Computed values

At the r²SCAN level, TaNb14Al [P4/mmm] shows a lightness (L*) of 81, a CIE a* of 6, a yellowness (b*) of 5 and a C* (CIELAB color) of 7.
At the r²SCAN level, Pd8SiSb2 [C2/m, monoclinic] shows a lightness (L*) of 78, a CIE a* of 2, a yellowness (b*) of 5 and a C* (CIELAB color) of 5.
At the r²SCAN level, CaAg2 [Cmcm, orthorhombic] shows a lightness (L*) of 90, a CIE a* of -1, a yellowness (b*) of 4 and a C* (CIELAB color) of 4.
According to r2SCAN+rVV10, Ag4SbTe4 [C2/m, monoclinic] has a lightness (L*) of 76, a CIE a* of -3, a yellowness (b*) of -6 and a C* (CIELAB color) of 7.
At the r²SCAN level, Mg4Au5Al [P4/mmm] shows a lightness (L*) of 95, a CIE a* of -1, a yellowness (b*) of 0.00 and a C* (CIELAB color) of 1.
At the r²SCAN level, Y2Rh3PtSi4 [P-4m2] shows a lightness (L*) of 75, a CIE a* of 3, a yellowness (b*) of 7 and a C* (CIELAB color) of 7.
At the r2SCAN+rVV10 level, CoTeSe2 [P21/m] shows a lightness (L*) of 74, a CIE a* of -1, a yellowness (b*) of 1 and a C* (CIELAB color) of 1.
At the r²SCAN level, Ba2Zn2GeSi [P-6m2, hexagonal] shows a lightness (L*) of 67, a CIE a* of 5, a yellowness (b*) of 3 and a C* (CIELAB color) of 6.
At the r²SCAN level, Sc6P2Te3Se [C2/m] shows a lightness (L*) of 61, a CIE a* of 4, a yellowness (b*) of 1 and a C* (CIELAB color) of 4.
At the r²SCAN level, ScMgRh4Al2 [P4/mmm, tetragonal] shows a lightness (L*) of 79, a CIE a* of -4, a yellowness (b*) of 15 and a C* (CIELAB color) of 16.
At the r²SCAN level, La2Au2SnGe [P3m1, trigonal] shows a lightness (L*) of 76, a CIE a* of 5, a yellowness (b*) of 2 and a C* (CIELAB color) of 6.
According to r²SCAN, HfSbS [C2/m] has a lightness (L*) of 72, a CIE a* of 1, a yellowness (b*) of 6 and a C* (CIELAB color) of 6.